Q: What does HSEsol give for Cs₂CuSb (space group Cmme)?
A: The volume of the conventional unit cell is 636.0 Å³ and the number of atoms in the cell is 16.

Task: estimate the PBE+U result for ZnFe₂Al₂O₇ (space group C2/c).
Answer: cell volume V 611.5 Å³, number of formula units Z 4 and volume per atom 12.74 Å³

Task: estimate the PBEsol result for NiAs-type magnesium selenide.
Answer: volume of the unit cell (4 atoms) 81.24 Å³

Task: estimate the MACE-MPA-0 (machine-learned potential) result for Cd₂MgZn₃O₆ (space group Cm).
Answer: volume of the conventional unit cell (24 atoms) 329.9 Å³

Task: estimate the r²SCAN result for Y2ScN3 (space group C2/m).
Answer: unit cell volume 325.9 Å³ and number of formula units Z 4

Task: estimate the GFN1-xTB (tight binding) result for Al₃PAs₂ (space group P3m1).
Answer: unit cell volume (Z = 1) 129.1 Å³

Q: What does rev-vdW-DF2 give for α-copper gallium oxide?
A: The volume of the unit cell (hexagonal axes, Z = 3) is 134.4 Å³.

Q: What does r²SCAN give for ScZrP₂ (space group R3̄m)?
A: The conventional cell volume (hexagonal axes, 12 atoms) is 223.0 Å³.

Task: estimate the r2SCANh result for tetraindium tritelluride (space group Pnnm).
Answer: unit cell volume (28 atoms) 931.3 Å³

Q: What does PBE give for α-ferric oxyhydroxide?
A: The cell volume V (16 atoms) is 141.1 Å³ and the volume per atom is 8.820 Å³.

Task: estimate the MACE-MPA-0 (machine-learned potential) result for Li₂InAlSe₂S₂ (space group C2).
Answer: unit cell volume (16 atoms) 371.0 Å³

Task: estimate the MACE-MPA-0 (machine-learned potential) result for GaAl₂BN₄ (space group P3m1).
Answer: cell volume 78.01 Å³, number of formula units Z 1 and volume per atom 9.751 Å³

Q: What does r²SCAN give for zirconium dodecaboride (space group Fm3̄m)?
A: The cell volume is 404.0 Å³ and the number of formula units Z is 4.

Q: What does r²SCAN give for ScGa4AlSb6 (space group P3m1)?
A: The unit cell volume is 360.8 Å³, the number of atoms in the cell is 12 and the volume per atom is 30.06 Å³.

Q: What does r²SCAN give for Zn2AlIn2MnS8 (space group C2/m)?
A: The unit cell volume is 556.0 Å³ and the number of atoms in the cell is 28.

Q: What does vdW-DF-cx give for PtSTe (space group P3m1)?
A: The unit cell volume (Z = 1) is 62.21 Å³.

Task: estimate the PBEsol result for Ca₂CoPt₃ (space group R3̄m) (remark: not the ground state).
Answer: unit cell volume (hexagonal axes, Z = 3) 313.3 Å³

Task: estimate the r²SCAN result for BaPbFeMoO₆ (space group R3m).
Answer: unit cell volume (hexagonal axes, 30 atoms) 385.8 Å³

Q: What does SevenNet-0 (machine-learned potential) give for cooperite (platinum monosulfide)?
A: The unit cell volume (Z = 2) is 76.60 Å³.

Q: What does PBEsol give for InGa4As2P3 (space group R3m)?
A: The cell volume (hexagonal axes, 30 atoms) is 664.6 Å³.

Task: estimate the r²SCAN result for La₆Ru₂Rh (space group C2/m).
Answer: volume of the unit cell (Z = 2) 562.7 Å³

Q: What does r²SCAN give for potassium tetrabromoplatinate (space group P4/mmm)?
A: The volume of the conventional unit cell is 237.7 Å³, the number of formula units Z is 1 and the volume per atom is 33.95 Å³.

Q: What does HSE06 give for BaSr₃Mg₂As₄ (space group Cm)?
A: The unit cell volume is 597.6 Å³, the number of atoms in the cell is 20 and the volume per atom is 29.88 Å³.

Q: What does HISS give for ZnGe₄O₉ (space group C2)?
A: The volume of the conventional unit cell is 317.7 Å³ and the number of atoms in the cell is 28.

Task: estimate the r²SCAN result for SnCdHg₃S₅ (space group R3m).
Answer: volume of the conventional unit cell (hexagonal axes, Z = 3) 818.9 Å³ and volume per atom 27.30 Å³

Task: estimate the r2SCAN+D3(BJ) result for In₂TeSe (space group Pmn2₁).
Answer: unit cell volume 525.8 Å³ and number of atoms in the cell 16

Q: What does PBEsol give for Cu3Ti-type Cu₃Sn?
A: The unit cell volume (Z = 2) is 110.8 Å³ and the volume per atom is 13.86 Å³.

Task: estimate the r2SCAN+U result for RbCr₂F₆ (space group C2).
Answer: cell volume V 627.8 Å³ and number of atoms in the cell 36

Task: estimate the PBE result for MgZnO₂ (space group P4̄m2).
Answer: unit-cell volume 48.99 Å³ and number of atoms in the cell 4

Task: estimate the TPSS result for NaLiTa2S4 (space group P-3m1).
Answer: cell volume V 134.0 Å³, number of atoms in the cell 8 and volume per atom 16.75 Å³

Task: estimate the HSE06 result for LaNi₂SbC (space group Cmcm).
Answer: unit cell volume 335.0 Å³ and number of atoms in the cell 20

Task: estimate the r²SCAN result for PdGe₁₂Si₁₆P₃ (space group P1).
Answer: cell volume (32 atoms) 665.9 Å³